Simulation summary

crystal  space group  method  result
lithium metagermanate  #36  rev-vdW-DF2  unit cell volume 258.2 Å³; number of atoms in the cell 24
Mg4SiGeO8  P3m1  PET-OMat-S+D3(BJ) (machine-learned potential)  conventional cell volume 150.8 Å³; number of formula units Z 1; volume per atom 10.77 Å³
germanium ditelluride  #136  PET-OMAD-S (machine-learned potential)  unit cell volume (6 atoms) 179.1 Å³
Ta2GaSe2  R-3m  r2SCAN+D3(BJ)  cell volume V (hexagonal axes) 292.1 Å³; number of formula units Z 3; volume per atom 19.48 Å³